1. Ca₅YZn₆ (space group #65): DFT-r2SCAN resistivity ρ at 300 K 25.0 μΩ cm
2. TaRuCu₂(100) (space group #139), t_film = 5.4 Å: DFT-r2SCAN average DOS within approximately ±0.2 eV of the Fermi level 0.854 states/eV per atom
3. Cu₂CdGeS₃Te (space group #8), Mn replacing Cu (MnCu), sublattice concentration 1/8: DFT (LDA) (remark: doubtful: it includes the strain energy of another functional's geometry) energy of substitution 0.86 eV
4. CaMg₂Bi₂ (space group #164): DFT (LDA) ΔHf -0.62 eV atom⁻¹
5. CuIn₃P₂Te₂ (space group #115), Fe replacing Cu (FeCu), in the growth environment that most promotes this defect: r2SCAN+rVV10 with HSE06 band edges defect formation enthalpy with the Fermi energy at midgap 1.47 eV
6. Ba2RhBiN (space group P4/mmm): r2SCAN+rVV10 DOS at EF 0.39 per eV per atom
7. MoIr on GaSb(001): r2SCAN with HSE06 band edges (remark: this method failed its lab check) Schottky barrier to the conduction band 0.43 eV, Schottky barrier to the valence band 0.11 eV
8. Al₂ZrO₅ (space group #63), (001)-plane biaxial strain: -0.5%: rigid-ion Morse (force field) energy relative to the unstrained structure 0.608 meV per atom, mean in-plane stress σ∥ (positive = tensile) -1.745 GPa